Simulation summary

crystal & symmetry & case & method & remark & result \\
\hline
YbRh2Ge2 & I4/mmm & - & r²SCAN & - & average QTAIM charge of Yb 1.49 e; average QTAIM charge of Rh -0.65 e; average QTAIM charge of Ge -0.10 e \\
monoclinic BaMo$_{2}$O$_{12}$P$_{2}$ & P2$_{1}$/c, No. 14 & at 600 K & r²SCAN & - & Λ$_{median}$ of heat-carrying phonons 5.0 nm; median phonon group velocity (heat-carrying modes) 2.2 km/s; median τ$_{ph}$ (heat carriers) 2.4 ps \\
RbAtBr4 & C2/c & - & r2SCAN+rVV10 shifted to the HSE06 gap & - & long-wavelength refractive index 2.22; electronic contribution to the dielectric constant 4.91; index of refraction n for 589 nm light 2.41; birefringence in the long-wavelength limit 0.380; birefringence (λ = 589 nm) 0.480; Abbe's number 7.6 \\
Hf$_{0.8}$Ho$_{0.2}$O$_{1.63}$N$_{0.18}$/GaN interface & - & - & dielectric-dependent PBE0 & a learned potential made the glass; 4f levels left out & calculated gate dielectric bandgap 5.14 eV \\